{"compound": "Al0.625Ga0.375As0.3125P0.6875–GaAs0.5625P0.4375 heterointerface, strained to GaAs0.9375Sb0.0625 (001)", "method": "HSE06 + spin-orbit coupling", "conduction-band offset (GaAs0.5625P0.4375 minus Al0.625Ga0.375As0.3125P0.6875) [eV]": 0.228, "valence-band offset (Al0.625Ga0.375As0.3125P0.6875 minus GaAs0.5625P0.4375) [eV]": -0.430, "computed band gap E_g of Al0.625Ga0.375As0.3125P0.6875 [eV]": 1.79, "computed band gap E_g of GaAs0.5625P0.4375 [eV]": 1.59}
{"compound": "Er3Pt4", "space_group": "No. 148", "method": "r²SCAN", "Er-5d N(E_F) per eV per Er atom": 0.36, "Pt-5d N(E_F) per eV per Pt atom": 0.11}
{"compound": "BiAlO3", "space_group": "Pcca", "system": "at 300 K", "method": "r²SCAN", "cutoff frequency for 50% of the phonon heat transport [cm⁻¹]": 51, "cutoff frequency for 90% of the phonon heat transport [cm⁻¹]": 314}
{"compound": "Ca3PdSi3", "space_group": "Cmcm", "method": "r²SCAN", "interband ε_2 averaged over 800–2500 nm": 21}
{"compound": "P-4m2 AlGaAs2(100) [zincblende (110)] on Ibam SiSe2(010)", "method": "r2SCAN+rVV10", "ideal work of separation [J/m²]": 0.16, "shortest distance across the interface [Å]": 3.55, "interface dipole Δ [eV]": 0.14}
{"compound": "ZnRh2NiC", "space_group": "No. 123", "method": "LDA", "remark": "without LO-TO splitting", "top zone-centre optical mode [cm⁻¹]": 666}
{"compound": "monticellite (CaMgSiO4)", "space_group": "Pnma", "system": "holes", "method": "HSE06 + spin-orbit coupling", "thermoelectric power (TEP) at 900 K with doping of 1e+18 per cubic centimetre [μV/K]": 873, "thermoelectric power (TEP) at 900 K with doping of 1e+19 per cubic centimetre [μV/K]": 675, "thermoelectric power (TEP) at 900 K with doping of 1e+20 per cubic centimetre [μV/K]": 476, "thermoelectric power (TEP) at 900 K with doping of 1e+21 per cubic centimetre [μV/K]": 280}
{"compound": "C12H24N3O12Tb", "space_group": "No. 146", "method": "r2SCAN+rVV10", "energy separation between the two highest valence bands [eV]": 0.00}
{"compound": "BaRhZnGa2", "space_group": "No. 123", "method": "r²SCAN", "G [GPa]": 40.3, "E-modulus [GPa]": 102, "Poisson's ratio σ": 0.27, "density ρ [g/cc]": 6.53, "bulk modulus under hydrostatic loading [GPa]": 74.1, "A_U": 2.1}
{"compound": "Zn2Ag2Al", "space_group": "I4/mmm", "method": "HSE", "computed band gap E_g [eV]": 0.0}
{"compound": "half-Heusler LiZnAs", "space_group": "F-43m", "method": "r²SCAN", "mean on-site force constant Φ_ii of Li [N/m]": 46, "mean on-site force constant Φ_ii of Zn [N/m]": 76, "mean on-site force constant Φ_ii of As [N/m]": 133}
{"compound": "α-quartz silicon dioxide", "space_group": "No. 154", "system": "+1.5% uniaxial deformation along [0001]", "method": "GGA-PBEsol", "wavenumber of the lowest-lying optical phonon at the Brillouin zone centre (negative if imaginary) [cm⁻¹]": 118.0, "average κ_L at 300 K [W/m·K]": 4.676, "κ_L (⊥ c, 300 K) [W/m·K]": 3.725, "lattice thermal conductivity κ_L along c at 300 K [W/m·K]": 6.576, "average lattice thermal conductivity of the isotopically pure crystal at 300 K [W/m·K]": 4.685, "measured": "unstrained SiO2 (quartz, P3121): thermal conductivity 7.6 W/(m K) (293 K); unstrained SiO2 (α-quartz, P3121): thermal conductivity 6.8 W/(m K) (single crystal, in the basal plane, 273 K), thermal conductivity 10.7 W/(m K) (single crystal, along c, 323 K)"}
{"compound": "MnIn2Se3S", "space_group": "P1", "system": "at 300 K", "method": "r2SCAN+rVV10", "κ_lat [W/m·K]": 4.3, "isotope-pure lattice thermal conductivity (LTC) [W/m·K]": 4.4, "polycrystalline lattice thermal conductivity (100 nm grain size) [W/m·K]": 2.4, "phonon thermal diffusivity [mm²/s]": 3.0, "volumetric specific heat at constant volume [MJ/(m³ K)]": 1.46, "anharmonic phonon line width in % of frequency (heat-capacity-weighted average)": 1.4}
{"compound": "MgP4", "space_group": "P21/c", "system": "at 2.5 GPa", "method": "HSE", "computed band gap E_g [eV]": 1.1}
{"compound": "GdBrF2", "space_group": "No. 166", "method": "r2SCAN+rVV10", "mean atomic volume [A^3/atom]": 18}
{"compound": "Ca5Rh2Ag2", "space_group": "No. 64", "method": "r²SCAN", "resistivity–mean free path product along the worst axis [×10⁻¹⁶ Ω m²]": 34.3}
{"compound": "dipotassium tellurate", "space_group": "No. 62", "method": "r²SCAN", "formation energy from the elements [eV per atom]": -1.5}
{"compound": "Ca2Sn3Zn", "space_group": "No. 1", "method": "r²SCAN", "mean atomic volume [A^3/atom]": 26}
{"compound": "CaAl2Si2-type BaMg2As2(20-21)", "space_group": "No. 164", "method": "r²SCAN", "E_surf [J/m²]": 0.6}
{"compound": "Tl2AmP2S7", "space_group": "C2/m", "method": "r2SCAN+rVV10", "Tl 6s orbital occupancy per atom": 1.9, "Tl 6s-band center vs. VBM (occupied states) [eV]": -3.96, "Tl 6p orbital occupancy per atom": 0.8, "Am 6d orbital occupancy per atom": 1.9, "Am 5f orbital occupancy per atom": 6.3, "Am 5f-band center vs. VBM (occupied states) [eV]": -0.69}
{"compound": "FrCrBr3", "space_group": "C2/m", "method": "r2SCAN+U+rVV10", "Fr-site V_zz [×10²¹ V/m²]": 9.27, "asymmetry parameter η of the Fr EFG tensor": 0.10}
{"compound": "MgNb2Ni3", "space_group": "No. 123", "method": "r²SCAN", "computed band gap E_g [eV]": 0.0}
{"compound": "NiRh3B2", "space_group": "Ibam", "method": "r²SCAN", "Ni 3d orbital occupancy per atom": 8.8, "occupied Ni 3d band centre relative to E_F [eV]": -1.76, "Rh 4d orbital occupancy per atom": 8.2, "occupied Rh 4d band centre relative to E_F [eV]": -3.20, "B 2p orbital occupancy per atom": 2.4, "occupied B 2p band centre relative to E_F [eV]": -4.61}
{"compound": "germanium(IV) fluoride", "space_group": "No. 217", "method": "r2SCAN+rVV10", "formation energy from the elements [eV per atom]": -2.6}